Computed values

MgZnO2 (P3m1) was studied in PBEsol, where its conventional cell volume equals 94.69 Å³ and its number of formula units Z equals 2.
In₅SnSb₃Te (P1) was studied in HSE06, where its conventional cell volume (Z = 1) equals 356.5 Å³.
BaCaSr₄In₂O₂ (I4/mmm) was studied in MACE-MPA-0 (machine-learned potential), where its conventional cell volume equals 573.8 Å³ and its number of formula units Z equals 2.
Ge2TiSiO8 (Pmmm) was studied in rigid-ion Morse (force field), where its conventional cell volume equals 112.7 Å³ and its number of atoms in the cell equals 12.